With BEEF-vdW, we obtain for Pd<sub>3</sub>Ag<sub>2</sub>Hg<sub>2</sub> (C2/c, monoclinic) a volume of the conventional unit cell (Z = 4) of 513.6 Å³.

Calculations on ZrTiVN<sub>3</sub> (P3m1, trigonal) with PET-OMAD-S (machine-learned potential) yield a volume of the conventional unit cell of 58.86 Å³, a number of atoms in the cell of 6 and a volume per atom of 9.810 Å³.

Calculations on GeO<sub>2</sub> (I4<sub>1</sub>/amd, tetragonal) with revPBE+D3(BJ) yield a volume of the conventional unit cell of 128.3 Å³, a number of atoms in the cell of 12 and a volume per atom of 10.69 Å³.

Calculations on V2C (P-3m1) with revPBE yield a volume of the conventional unit cell (Z = 1) of 33.07 Å³.

Calculations on Bi<sub>2</sub>N (I4<sub>1</sub>/amd, tetragonal) with DFT (LDA) yield a volume of the conventional unit cell (Z = 4) of 249.7 Å³.

With rVV10, we obtain for Hf<sub>4</sub>ZrSe<sub>10</sub> (C2/m, monoclinic) a volume of the conventional unit cell of 774.7 Å³ and a number of formula units Z of 2.

Calculations on HfNi<sub>4</sub>Pt (F-43m, cubic) with DFT-r2SCAN yield a volume of the conventional unit cell of 300.6 Å³ and a number of atoms in the cell of 24.

With optB86b-vdW, we obtain for CuAg<sub>2</sub>In (I4/mmm, tetragonal) a volume of the conventional unit cell of 135.3 Å³ and a number of atoms in the cell of 8.